First-principles data

NaTlSe2 [P-6m2] by DFT (PBEsol) → cell volume V 111.6 Å³, number of formula units Z 1
CuPt-ordered In2PAs by DFT-LDA → cell volume V (hexagonal axes) 315.0 Å³, number of formula units Z 3, volume per atom 26.25 Å³
Au1 Br4 Sb1 [C2] by r2SCAN meta-GGA → cell volume V 427.4 Å³, number of formula units Z 2, volume per atom 35.62 Å³
magnesium nickel oxide MgNiO2 [P-3m1] by rigid-ion Morse (force field) → cell volume V (12 atoms) 112.3 Å³